formula & space group & case & method & remark & result \\
\hline
monoclinic Ce₂UNpN₆ & P2₁/c, monoclinic & - & r²SCAN & - & density of states at the Fermi level with spin-orbit coupling 0.51 per eV per atom \\
orthorhombic Sc₂Mo₃O₁₂ & - & Mo_{Sc}, in the growth that favours it most & r2SCAN with HSE06 band edges & further charges may be stable & formation energy (EF = Eg/2) -0.01 eV \\
monoclinic Zr₂CuGe₂ & C2/m, monoclinic & - & r²SCAN & - & elastic tensor component C11 241 GPa; elastic tensor component C12 103 GPa; elastic tensor component C13 63.0 GPa; elastic tensor component C22 219 GPa; elastic tensor component C23 110 GPa; elastic tensor component C33 259 GPa \\
rhombohedral Mg₃SeO₆ & R3̄, rhombohedral & - & r²SCAN & - & D_calc 4.04 g/cc; energy relative to competing phases 14 meV/atom; cohesive energy per atom 4.59 eV atom⁻¹ \\
tetragonal MnFe₄Ni₁₅ & P4/mmm, tetragonal & - & r2SCAN + spin-orbit coupling & - & magnetocrystalline anisotropy energy per unit volume -0.019 MJ/m³; magnetocrystalline anisotropy (MCA) -0.0013 meV per magnetic atom; spin part of the magnetisation 1.44 T \\
monoclinic V₂O₅ & C2/m, monoclinic & at 600 K & r2SCAN+rVV10 & - & grain-interior phonon thermal conductivity parallel to a at 100 nm grain size 2.9 W/(m·K); phonon thermal conductivity in the b direction inside one 100 nm grain 4.8 W/(m·K); phonon thermal conductivity in the c direction inside one 100 nm grain 2.0 W/(m·K) \\
cubic ScFeIr₂ & Fm3̄m, cubic & - & r²SCAN & - & magnetization M 1.2 Bohr magnetons per atom \\
tetragonal AgGaGeO₄ & I4̄, tetragonal & - & r2SCAN shifted to the HSE06 gap & - & long-wavelength refractive index 1.77; high-frequency relative permittivity 3.12; index of refraction n for 589 nm light 1.80; optical anisotropy Δn in the long-wavelength limit 0.026; birefringence value (Δn) at λ = 589 nm 0.028; Abbe's number 30 \\